Simulation summary

Calculations on rhombohedral GeSb6Te10 in #166 with r2SCAN+rVV10 yield a cohesive energy Ec of 2.82 eV per atom, a volumetric mass density of 6.34 g/cc and an energy of formation including the spin-orbit interaction of -0.114 eV per atom. Experimentally, it has a density of 6.512 g/cm³ (trigonal, X-ray density) and a formation enthalpy of -191.51 kJ/mol (layered tetradymite-like, 298 K, silver-saturated, extrapolated from 455-505 K, EMF of galvanic cells). With AFQMC, we obtain for tetragonal BaMgO2 in #129 a cohesive energy Ec of 5.086 eV per atom. With r2SCAN+rVV10, we obtain for monoclinic CeK2Te4U in #10 a cohesive energy Ec of 4.23 eV per atom, a volumetric mass density of 5.36 g/cc and an energy of formation including the spin-orbit interaction of -1.415 eV per atom. Calculations on tetragonal GeK2O4Zn in #82 with AFQMC yield a cohesive energy Ec of 4.195 eV per atom. With r2SCAN+rVV10, we obtain for orthorhombic Cl6O2Os2Pb in #71 a cohesive energy Ec of 4.11 eV per atom and a volumetric mass density of 6.22 g/cc. With r2SCAN+rVV10, we obtain for rhombohedral Cs4NpTe8Y3 in #166 a cohesive energy Ec of 4.18 eV per atom, a volumetric mass density of 5.41 g/cc and an energy of formation including the spin-orbit interaction of -1.592 eV per atom. With DFT (r2SCAN), we obtain for rhombohedral NaNpS2 in #166 a cohesive energy Ec of 4.76 eV per atom and a volumetric mass density of 5.57 g/cc. Calculations on LaCeZn2As2O2 in P4mm with DFT (r2SCAN) yield a cohesive energy Ec of 4.83 eV per atom and a volumetric mass density of 6.56 g/cc.